Simulation summary

With r2SCAN+rVV10, we obtain for CeHg2I8 (C2/m) a formation energy of -0.71 eV/atom.